First-principles data

At the SevenNet-l3i5 (machine-learned potential) level, CrCo12Sn3 (P4/mmm) shows a unit-cell volume of 201.9 Å³ and a number of formula units Z of 1.

At the DFT (PBEsol) level, Zr2HfC3 (P-3m1) shows a unit-cell volume of 75.32 Å³, a number of atoms in the cell of 6 and a volume per atom of 12.55 Å³.

At the PET-OMat-S (machine-learned potential) level, Y2NiO4 (I4/mmm) shows a unit-cell volume (Z = 2) of 171.3 Å³.

At the r2SCAN+rVV10 level, BiSb3S6 (Pmc21) shows a cell volume of 494.4 Å³, a number of formula units Z of 2 and a volume per atom of 24.72 Å³.

According to SevenNet-l3i5 (machine-learned potential), La2ZnO4 (Cmce) has a cell volume V of 403.7 Å³ and a number of formula units Z of 4.

At the DFT (PBEsol) level, L12 Ni3Pt (Pm-3m) shows a volume of the conventional unit cell (4 atoms) of 46.61 Å³ and a volume per atom of 11.65 Å³.

At the rev-vdW-DF2 level, BaAgAuF12 (Pmm2) shows a unit cell volume of 252.4 Å³ and a number of formula units Z of 1.

At the r2SCAN meta-GGA level, cesium hexachloroplumbate(IV) (P-3m1) shows a cell volume V of 291.3 Å³, a number of formula units Z of 1 and a volume per atom of 32.36 Å³.

At the r2SCAN+D3(BJ)+SOC level, Ti2Ge (P63/mmc) shows a unit cell volume of 91.53 Å³ and a number of formula units Z of 2.

According to r2SCAN+rVV10, Ti2Au2Cu2InAl (P-4m2) has a unit cell volume of 125.1 Å³ and a number of formula units Z of 1.

According to PET-OMat-S (machine-learned potential), niobium nitride (I41md) has a unit cell volume of 89.00 Å³ and a number of atoms in the cell of 8.

According to SevenNet-0 (machine-learned potential), Li2TaNbO6 (Amm2) has a volume of the unit cell of 293.4 Å³ and a number of formula units Z of 2.

At the DFT (PBEsol) level, LuVSe4 (I41/amd) shows a unit-cell volume (Z = 4) of 622.3 Å³ and a volume per atom of 25.93 Å³.

According to r2SCAN meta-GGA, Ti3MoGe2 (P-3m1) has a unit cell volume (Z = 1) of 92.31 Å³.

According to r2SCAN meta-GGA, Ba2Cd(BO3)2 (C2/m) has a unit cell volume of 300.3 Å³ and a number of formula units Z of 2.

According to HSEsol, Mg7HgCd8Te4Se12 (P1) has a unit-cell volume of 912.6 Å³, a number of formula units Z of 1 and a volume per atom of 28.52 Å³.